Computed values

1. Sc2RuAg2 (space group #139), 99Ru Mössbauer spectrum: r2SCAN Ru IS vs. Ru metal -0.10 mm/s, electric quadrupole interaction parameter eQV_zz for ruthenium 0.13 mm/s, principal component of the electric field gradient at the ruthenium site 1.65 ×10²¹ V/m², quadrupole asymmetry parameter for ruthenium 0.00
2. AgRuTeO6 (space group #163), 99Ru Mössbauer spectrum: r2SCAN Ru IS vs. Ru metal -0.02 mm/s, electric quadrupole interaction parameter eQV_zz for ruthenium 0.28 mm/s, principal component of the electric field gradient at the ruthenium site 3.60 ×10²¹ V/m², quadrupole asymmetry parameter for ruthenium 0.07
3. Sr6Ga2RuO12 (space group #12), 99Ru Mössbauer spectrum: r2SCAN Ru IS vs. Ru metal 0.25 mm/s, electric quadrupole interaction parameter eQV_zz for ruthenium -0.89 mm/s, principal component of the electric field gradient at the ruthenium site -11.5 ×10²¹ V/m², quadrupole asymmetry parameter for ruthenium 0.50
4. SrRuO4 (space group #141), 99Ru Mössbauer spectrum: r2SCAN Ru IS vs. Ru metal 0.46 mm/s, electric quadrupole interaction parameter eQV_zz for ruthenium -0.43 mm/s, principal component of the electric field gradient at the ruthenium site -5.54 ×10²¹ V/m², quadrupole asymmetry parameter for ruthenium 0.00
5. La3Ru (space group Cmcm), 99Ru Mössbauer spectrum: r2SCAN Ru IS vs. Ru metal 0.17 mm/s, electric quadrupole interaction parameter eQV_zz for ruthenium -0.78 mm/s, principal component of the electric field gradient at the ruthenium site -10.1 ×10²¹ V/m², quadrupole asymmetry parameter for ruthenium 0.14
6. Sc2RuAl4Ge2 (space group #139), 99Ru Mössbauer spectrum: r2SCAN Ru IS vs. Ru metal -0.10 mm/s, electric quadrupole interaction parameter eQV_zz for ruthenium 0.09 mm/s, principal component of the electric field gradient at the ruthenium site 1.18 ×10²¹ V/m², quadrupole asymmetry parameter for ruthenium 0.00
7. ZrRuIr2 (space group #123), 99Ru Mössbauer spectrum: r2SCAN Ru IS vs. Ru metal -0.15 mm/s, electric quadrupole interaction parameter eQV_zz for ruthenium 0.06 mm/s, principal component of the electric field gradient at the ruthenium site 0.75 ×10²¹ V/m², quadrupole asymmetry parameter for ruthenium 0.00